Sc₂WO₆ in P4₂/mnm, Mn at the Sc position, growth conditions giving the lowest defect formation energy | r2SCAN with HSE06 band edges (remark: further charges may be stable) | E_form at the VBM (q = +4): -2.21 eV | E_form at the VBM (q = +3): -2.50 eV | E_form at the VBM (q = +2): -2.12 eV | E_form at the VBM (q = +1): -1.63 eV | E_form at the VBM (q = -1): 2.56 eV
fischesserite (Ag₃AuSe₂), H interstitial, growth conditions giving the lowest defect formation energy | r2SCAN with HSE06 band edges | E_form at the VBM (q = +1): 1.03 eV | E_form at the VBM (q = 0): 1.91 eV | E_form at the VBM (q = -1): 2.98 eV
Ca₃Si₈P₁₄ in P2₁/c, H interstitial, growth conditions giving the lowest defect formation energy | r2SCAN with HSE06 band edges | E_form at the VBM (q = +1): 0.28 eV | E_form at the VBM (q = -1): 2.37 eV
NaCl-type lithium hydride, Cu interstitial, growth conditions giving the lowest defect formation energy | r2SCAN with HSE06 band edges | E_form at the VBM (q = +1): -0.80 eV | E_form at the VBM (q = 0): 3.14 eV
Bi14O16(SeO4)5 in C2, interstitial Bi, in equilibrium with the phases into which the crystal would decompose | r2SCAN with HSE06 band edges | E_form at the VBM (q = +3): -1.55 eV | E_form at the VBM (q = +2): 1.13 eV | E_form at the VBM (q = +1): 2.88 eV
rhombohedral perovskite lanthanum aluminate, Sm at the La position, growth conditions giving the lowest defect formation energy | r2SCAN with HSE06 band edges | E_form at the VBM (q = 0): 0.21 eV
LaMg₃Bi₃ in R-3, Ni at the Mg position, growth conditions giving the lowest defect formation energy | r2SCAN+rVV10 with HSE06 band edges | E_form at the VBM (q = +3): 2.58 eV | E_form at the VBM (q = +1): 1.83 eV | E_form at the VBM (q = 0): 1.72 eV | E_form at the VBM (q = -1): 2.07 eV | E_form at the VBM (q = -2): 3.00 eV
Hf2TiS6 in C2/m, interstitial Ti, in the growth that favours it most | r2SCAN+rVV10 with HSE06 band edges (remark: further charges may be stable) | E_form at the VBM (q = +4): -4.84 eV | E_form at the VBM (q = +3): -3.61 eV | E_form at the VBM (q = +2): -2.34 eV | E_form at the VBM (q = +1): -1.05 eV | E_form at the VBM (q = 0): 0.25 eV
polar orthorhombic zirconia, Fe interstitial, growth conditions giving the lowest defect formation energy | r2SCAN with HSE06 band edges (remark: further charges may be stable) | E_form at the VBM (q = +4): -5.88 eV | E_form at the VBM (q = +3): -4.74 eV | E_form at the VBM (q = +2): -2.60 eV | E_form at the VBM (q = 0): 4.33 eV | E_form at the VBM (q = -1): 8.52 eV
CuAu-ordered Ga₂AsP, As self-interstitial, growth conditions giving the lowest defect formation energy | r2SCAN with HSE06 band edges | E_form at the VBM (q = +3): 3.38 eV | E_form at the VBM (q = +2): 3.54 eV | E_form at the VBM (q = +1): 3.04 eV | E_form at the VBM (q = 0): 3.80 eV | E_form at the VBM (q = -1): 4.76 eV
beryllium diphosphide (BeP₂) in C2/c, Se at the P position, 8f position, fractional coordinates 0.17, 0.06, 0.92, synthesis conditions most favouring the defect | r2SCAN with HSE06 band edges | E_form at the VBM (q = +1): 0.77 eV | E_form at the VBM (q = 0): 1.84 eV | E_form at the VBM (q = -1): 3.60 eV
HgCd₃Se₄ in P-43m, vacant Hg site, growth conditions giving the lowest defect formation energy | r2SCAN+rVV10 with HSE06 band edges | E_form at the VBM (q = +4): 2.12 eV | E_form at the VBM (q = +3): 1.83 eV | E_form at the VBM (q = +2): 1.63 eV | E_form at the VBM (q = 0): 2.25 eV | E_form at the VBM (q = -1): 2.38 eV | E_form at the VBM (q = -2): 2.95 eV
AgAl₃As₂Te₂ in P-4m2, H interstitial, growth conditions giving the lowest defect formation energy | r2SCAN+rVV10 with HSE06 band edges | E_form at the VBM (q = +1): 1.35 eV | E_form at the VBM (q = 0): 1.77 eV | E_form at the VBM (q = -1): 1.97 eV
AgCu₂SbS₄ in I-42m, Sb antisite on the Cu site, growth conditions giving the lowest defect formation energy | r2SCAN with HSE06 band edges (remark: further charges may be stable) | E_form at the VBM (q = +2): 1.44 eV
Ba₂OSe in Pmn2₁, vacant Ba site, 2a site (0, 0.07, 0), most favorable growth conditions for the defect | r2SCAN+rVV10 with HSE06 band edges | E_form at the VBM (q = +2): 0.84 eV | E_form at the VBM (q = +1): 1.40 eV | E_form at the VBM (q = 0): 1.53 eV | E_form at the VBM (q = -1): 2.25 eV | E_form at the VBM (q = -2): 3.23 eV
Li₆Ho(BO₃)₃ in P2₁/c, Be at the B position, Wyckoff site 4e at 0.41, 0.64, 0.34, growth conditions giving the lowest defect formation energy | r2SCAN with HSE06 band edges | E_form at the VBM (q = +1): 1.71 eV | E_form at the VBM (q = 0): 2.21 eV | E_form at the VBM (q = -1): 3.48 eV